DFT results

We ran DFT-r2SCAN on Mn3Ru intermetallic [Cmcm, No. 63] and found that its bulk modulus is 126 GPa. We ran DFT-r2SCAN on SrAgSeF [P4/nmm] (at 300 K) and found that its lattice thermal conductivity is 1.2 W/(m K), its isotopically pure lattice thermal conductivity is 1.2 W/(m K), its lattice thermal conductivity in 100 nm grains is 1.1 W/(m K), its lattice thermal diffusivity is 0.60 mm²/s, its isochoric heat capacity is 1.96 MJ/(m³ K) and its heat capacity weighted anharmonic linewidth percent of frequency is 6.8.